First-principles data

Q: What does r2SCAN+rVV10 give for Mn2TiK3Sb3Te in Cm, monoclinic?
A: The magnetic moment is 0.00 μB/formula unit.

Task: estimate the r²SCAN result for Zn24S23 in Cm.
Answer: magnetic moment 0.00 μB/formula unit

Q: What does GGA-PBE give for TiKSe2 in R3m, rhombohedral (remark: another spin order may be lower)?
A: The magnetic moment is 0.94 μB/formula unit.

Task: estimate the DFT-LDA result for RuPBr in P-6m2 (remark: another spin order may be lower).
Answer: magnetic moment 1.00 μB/formula unit

Task: estimate the GGA-PBEsol result for Co3Nb3N in Fd-3m, cubic.
Answer: magnetic moment 0.95 μB/formula unit

Q: What does r2SCAN+rVV10 give for SiBAsO6 in C2, monoclinic?
A: The magnetic moment is 0.00 μB/formula unit.

Q: What does r²SCAN give for ScRh3B in Pm-3m?
A: The magnetic moment is 0.38 μB/formula unit.

Task: estimate the r²SCAN result for Ca2Zn2SnN4 in R-3m.
Answer: magnetic moment 0.00 μB/formula unit

Task: estimate the GGA-PBE result for Fe4MnSi3 in Im-3m, cubic.
Answer: magnetic moment 3.00 μB/formula unit

Task: estimate the DFT-LDA result for Pd4Pt4Fe in I4/mmm, tetragonal.
Answer: magnetic moment 5.30 μB/formula unit

Task: estimate the r²SCAN result for GdRhPt in Imma.
Answer: magnetic moment 7.2 μB/formula unit

Q: What does GGA-PBEsol give for Ni3Sr in R-3m, rhombohedral?
A: The magnetic moment is 0.78 μB/formula unit.